{"formula": "rhombohedral ordered CaMg0.25Zn0.75", "sg": "R-3m", "xc": "r2SCAN", "interband ε2 (3 eV)": 5.6, "interband ε2 (5 eV)": 2.6}
{"formula": "cubic Al1 Pd1 Sc1 Zn1", "sg": "F-43m", "xc": "r2SCAN", "interband ε2 (0.5 eV)": 19, "interband ε2 (0.75 eV)": 20, "interband ε2 (1 eV)": 16, "interband ε2 (1.25 eV)": 37, "interband ε2 (1.5 eV)": 34, "interband ε2 (2 eV)": 12}
{"formula": "tetragonal Ca1 Ru1 Si3", "sg": "I4mm", "xc": "r2SCAN", "interband ε2 (3 eV)": 10, "interband ε2 (5 eV)": 7.9}
{"formula": "tetragonal F2 Hg1 In2", "sg": "I4/mmm", "xc": "r2SCAN", "interband ε2 (0.5 eV)": 0.01, "interband ε2 (0.75 eV)": 0.00, "interband ε2 (1 eV)": 0.00, "interband ε2 (1.25 eV)": 0.12, "interband ε2 (1.5 eV)": 0.32, "interband ε2 (2 eV)": 12}
{"formula": "orthorhombic Au8 Ga1 In2", "sg": "Immm", "xc": "r2SCAN", "interband ε2 (0.5 eV)": 73, "interband ε2 (0.75 eV)": 52, "interband ε2 (1 eV)": 32, "interband ε2 (1.25 eV)": 20, "interband ε2 (1.5 eV)": 21, "interband ε2 (2 eV)": 17}
{"formula": "ScPd3Sn2", "sg": "Cmmm", "xc": "r2SCAN", "interband ε2 (0.5 eV)": 78, "interband ε2 (0.75 eV)": 56, "interband ε2 (1 eV)": 37, "interband ε2 (1.25 eV)": 29, "interband ε2 (1.5 eV)": 23, "interband ε2 (2 eV)": 15}
{"formula": "hexagonal Al2 Au1 Mg3 Y3", "sg": "P-62m", "xc": "r2SCAN", "interband ε2 (0.5 eV)": 58, "interband ε2 (0.75 eV)": 45, "interband ε2 (1 eV)": 36, "interband ε2 (1.25 eV)": 28, "interband ε2 (1.5 eV)": 30, "interband ε2 (2 eV)": 21}
{"formula": "cubic Au1 Ge1 V6", "sg": "Pm-3", "xc": "r2SCAN", "interband ε2 (3 eV)": 19, "interband ε2 (5 eV)": 8.7}
{"formula": "monoclinic Au8 Ca2 Sn1", "sg": "C2/m", "xc": "r2SCAN", "interband ε2 (3 eV)": 7.5, "interband ε2 (5 eV)": 5.3}
{"formula": "cubic copper cobalt sulfide", "sg": "Fd-3m", "xc": "r2SCAN", "interband ε2 (0.5 eV)": 40, "interband ε2 (0.75 eV)": 12, "interband ε2 (1 eV)": 3.0, "interband ε2 (1.25 eV)": 7.7, "interband ε2 (1.5 eV)": 11, "interband ε2 (2 eV)": 16}
{"formula": "orthorhombic Au3 Ca4 Pd1", "sg": "Pmm2", "xc": "r2SCAN", "interband ε2 (0.5 eV)": 38, "interband ε2 (0.75 eV)": 24, "interband ε2 (1 eV)": 22, "interband ε2 (1.25 eV)": 17, "interband ε2 (1.5 eV)": 13, "interband ε2 (2 eV)": 12}
{"formula": "cubic Au1 Cu1 La1 Mg1", "sg": "F-43m", "xc": "r2SCAN", "interband ε2 (0.5 eV)": 39, "interband ε2 (0.75 eV)": 33, "interband ε2 (1 eV)": 28, "interband ε2 (1.25 eV)": 23, "interband ε2 (1.5 eV)": 23, "interband ε2 (2 eV)": 12}
{"formula": "RhPd2Ga8", "sg": "C2/m", "xc": "r2SCAN", "interband ε2 (3 eV)": 16, "interband ε2 (5 eV)": 8.5}
{"formula": "tetragonal Ag5 Sr1 Y4", "sg": "P4/mmm", "xc": "r2SCAN", "interband ε2 (0.5 eV)": 87, "interband ε2 (0.75 eV)": 44, "interband ε2 (1 eV)": 20, "interband ε2 (1.25 eV)": 9.4, "interband ε2 (1.5 eV)": 6.6, "interband ε2 (2 eV)": 5.3}
{"formula": "monoclinic Co3 Pt1 Se8", "sg": "C2/m", "xc": "r2SCAN+rVV10", "interband ε2 (3 eV)": 12, "interband ε2 (5 eV)": 6.0}
{"formula": "trigonal C2 Zr3", "sg": "P-3m1", "xc": "r2SCAN", "interband ε2 (0.5 eV)": 64, "interband ε2 (0.75 eV)": 37, "interband ε2 (1 eV)": 20, "interband ε2 (1.25 eV)": 23, "interband ε2 (1.5 eV)": 21, "interband ε2 (2 eV)": 14}
{"formula": "Ca3RhC4", "sg": "C2/m", "xc": "r2SCAN", "interband ε2 (0.5 eV)": 6.5, "interband ε2 (0.75 eV)": 3.9, "interband ε2 (1 eV)": 4.0, "interband ε2 (1.25 eV)": 4.4, "interband ε2 (1.5 eV)": 6.0, "interband ε2 (2 eV)": 6.6}
{"formula": "hexagonal Pd3 Y2 Zn1", "sg": "P63/mmc", "xc": "r2SCAN", "interband ε2 (3 eV)": 12, "interband ε2 (5 eV)": 6.1}
{"formula": "orthorhombic Hf3 Mg2 Sc2", "sg": "Cmmm", "xc": "r2SCAN", "interband ε2 (3 eV)": 10, "interband ε2 (5 eV)": 6.4}
{"formula": "orthorhombic Al1 Ge3 Zr2", "sg": "Amm2", "xc": "r2SCAN", "interband ε2 (3 eV)": 22, "interband ε2 (5 eV)": 14}
{"formula": "cubic Ga1 Pt2 Zr1", "sg": "Fm-3m", "xc": "r2SCAN", "interband ε2 (0.5 eV)": 86, "interband ε2 (0.75 eV)": 58, "interband ε2 (1 eV)": 28, "interband ε2 (1.25 eV)": 16, "interband ε2 (1.5 eV)": 9.0, "interband ε2 (2 eV)": 8.9}
{"formula": "orthorhombic Ni3 Y2", "sg": "Fdd2", "xc": "r2SCAN", "interband ε2 (0.5 eV)": 82, "interband ε2 (0.75 eV)": 54, "interband ε2 (1 eV)": 41, "interband ε2 (1.25 eV)": 32, "interband ε2 (1.5 eV)": 27, "interband ε2 (2 eV)": 21}
{"formula": "orthorhombic Al4 Ni1 Rh1 Y2", "sg": "Amm2", "xc": "r2SCAN", "interband ε2 (3 eV)": 10, "interband ε2 (5 eV)": 8.2}
{"formula": "hexagonal Hf1 La3 P5", "sg": "P63/mcm", "xc": "r2SCAN", "interband ε2 (0.5 eV)": 24, "interband ε2 (0.75 eV)": 11, "interband ε2 (1 eV)": 3.8, "interband ε2 (1.25 eV)": 4.2, "interband ε2 (1.5 eV)": 7.1, "interband ε2 (2 eV)": 13}